First-principles data

r2SCAN+D3(BJ) run on Al4Se3S (space group Cm, monoclinic) finished: unit cell volume (16 atoms) = 386.0 Å³
r2SCAN run on lanthanum nickel gallium germanide LaNi2GaGe (space group I4mm, tetragonal) finished: unit cell volume (10 atoms) = 175.1 Å³
rev-vdW-DF2 run on Y3AsS2 (space group P-3m1, trigonal) finished: unit cell volume = 132.0 Å³, number of atoms in the cell = 6
PET-OMAD-S (machine-learned potential) run on CsI (space group Fm-3m) finished: unit cell volume (8 atoms) = 444.4 Å³
PBE+D3(BJ) run on Tl (space group Im-3m) finished: unit cell volume (2 atoms) = 59.69 Å³
PBE run on W finished: unit cell volume = 32.25 Å³, number of atoms in the cell = 2, volume per atom = 16.12 Å³
r2SCAN run on Na4BaGe2Si10B2O30 (space group P-1) finished: unit cell volume (49 atoms) = 579.7 Å³, volume per atom = 11.83 Å³
EAM (force field) run on ZrAu2Al (space group P63/mmc) finished: unit cell volume = 161.8 Å³, number of atoms in the cell = 8